Calculations on P on Si's site in FeSi-type RuSi in P213 (in the growth that favours it most) with r²SCAN with HSE06 band edges (remark: further charges may be stable) yield a formation energy with the Fermi level at midgap of 0.50 eV.

Calculations on Nd2Co12P7 in P-6 with r2SCAN yield a bulk modulus K of 191 GPa.

With r2SCAN, we obtain for Cu₂HgSnTe₄ in I-42m, no. 121 (+1.5% biaxial strain parallel to (001)) an atomic volume of 30.6 A^3/atom.

With r2SCAN, we obtain for BaSr₂Ga₂Si₂ in Immm, no. 71 a free-carrier plasma frequency of 2.35 eV, an rms Fermi velocity ⟨v_F²⟩^(1/2) of 4.70 ×10⁵ m/s, a resistivity–mean free path product (ρλ) of 42.7 ×10⁻¹⁶ Ω m², a lowest free-carrier plasma energy of 0.89 eV, a max. plasma freq. of 3.19 eV and a product of resistivity and electron mean free path along the most favourable axis of 23.5 ×10⁻¹⁶ Ω m².